{"compound": "Mg3NiO4", "space_group": "R-3m", "system": "neutral O vacancy", "method": "r²SCAN+U with the RPA's correction", "oxygen vacancy energy E_vac with the random-phase approximation (RPA) correction [eV]": 5.81}